Simulation summary

Within PBE+U, V2CaSr3O9 in P-62c, #190 is found to have a largest spin moment on one atom of 0.000 μB.
Ga2BaH2 in P-3m1, #164 was studied in r2SCAN, where its energy of formation equals -0.56 eV per atom.
Fe3Al in Pm-3n was studied in PBE, where its net moment equals 1.61 μB per atom. Experimentally, Fe3Al (Fm-3m) has a saturation moment per atom of 1.3 μB.
ZnNiLi in Imm2, #44 was studied in phonons alone in PBEsol, at 300 K, where its mean free path of electrons at 300 K equals 16.0 nm.